First-principles data

1. fluorite-type CoSi2: GFN1-xTB (tight binding) cell volume V (12 atoms) 164.2 Å³
2. orthorhombic Mn2BiAgO6 in Cmmm: PBE+U unit cell volume (20 atoms) 228.4 Å³
3. rhombohedral AlScO3 in R3m: SCAN volume of the unit cell (hexagonal axes, 15 atoms) 155.1 Å³
4. BiSbSSe2 in P3m1: r²SCAN+D3(BJ) unit cell volume (5 atoms) 137.3 Å³
5. orthorhombic GaBNSb in Pmc2_1: r²SCAN+SOC volume of the conventional unit cell (Z = 2) 137.9 Å³
6. monoclinic ScBi2S4Br in P2_1/m: r²SCAN+rVV10 cell volume (Z = 4) 834.6 Å³
7. LaCoN2 in I-42d: r2SCAN cell volume (16 atoms) 211.4 Å³, volume per atom 13.21 Å³
8. SrMgO2 in R-3m: LDA volume of the unit cell (hexagonal axes, 12 atoms) 150.4 Å³
9. tetragonal GaZn2AgS4 in I-42m: HSEsol conventional cell volume 321.4 Å³, number of formula units Z 2
10. rhombohedral Zn2Cd2KAs3 in R-3m: PET-MAD-S 1.6 (machine-learned potential) cell volume V (hexagonal axes) 587.5 Å³, number of atoms in the cell 24
11. trigonal Au7Ag4Pd in P3m1: r2SCAN unit cell volume (12 atoms) 206.4 Å³
12. tetragonal HgPd5P in P4/mmm: r2SCAN volume of the unit cell (Z = 1) 109.6 Å³
13. orthorhombic LiBO2 in Pca2_1: r2SCAN volume of the conventional unit cell 228.8 Å³, number of formula units Z 8
14. trigonal Hg4SnS5 in P3m1: r2SCAN unit cell volume 549.3 Å³, number of formula units Z 2
15. tetragonal Nb2OS2 in I4/mmm: r²SCAN+rVV10 volume of the unit cell 180.2 Å³, number of atoms in the cell 10
16. orthorhombic MnGe4Se5 in Immm: PBEsol cell volume V (Z = 2) 420.5 Å³
17. orthorhombic Hg2Cd2MgTe5 in Imm2: HSE06 unit-cell volume 700.4 Å³, number of formula units Z 2
18. antiperovskite Ni3MgC: r2SCAN cell volume 54.10 Å³, number of atoms in the cell 5, volume per atom 10.82 Å³
19. triclinic BiGdSrBaO6 in P-1: r2SCAN unit cell volume 313.8 Å³, number of atoms in the cell 20
20. rhombohedral Ga3Ag3Mg in R-3: r2SCAN unit-cell volume (hexagonal axes, Z = 6) 799.7 Å³
21. tetragonal Pt4Ru2ScZr5 in I4mm: r²SCAN+D3(BJ)+SOC cell volume (24 atoms) 426.5 Å³, volume per atom 17.77 Å³
22. rhombohedral Sn2Ta13C12 in R-3m: r2SCAN unit cell volume (hexagonal axes, Z = 3) 1022 Å³
23. In4AlPSb4 in Imm2: PBEsol volume of the unit cell 625.3 Å³, number of atoms in the cell 20, volume per atom 31.27 Å³
24. TiMoN2 in P-6m2: SevenNet-l3i5 (machine-learned potential) unit cell volume 40.28 Å³, number of atoms in the cell 4, volume per atom 10.07 Å³
25. Ca2BiCrO6 in Cmc21: r²SCAN+rVV10 unit cell volume (40 atoms) 571.6 Å³
26. cubic ZnY2Mg in Fm-3m: MACE-MPA-0 (machine-learned potential) cell volume 400.9 Å³, number of formula units Z 4, volume per atom 25.06 Å³
27. argyrodite-type Ag7AsS6: rev-vdW-DF2 cell volume 1151 Å³, number of formula units Z 4, volume per atom 20.55 Å³
28. triclinic BiAgP2S6 in P-1: r²SCAN+rVV10 cell volume (20 atoms) 438.2 Å³, volume per atom 21.91 Å³
29. trigonal CoCuK2H6 in P-3m1: SevenNet-l3i5 (machine-learned potential) cell volume 128.4 Å³, number of formula units Z 1
30. orthorhombic AgPdCa in Imma: SevenNet-0 (machine-learned potential) conventional cell volume (12 atoms) 245.3 Å³
31. Y2ThH9 in Immm: r2SCAN cell volume (Z = 2) 221.3 Å³
32. tetragonal PbTa3 in I-42m: PBEsol unit cell volume (32 atoms) 629.0 Å³, volume per atom 19.66 Å³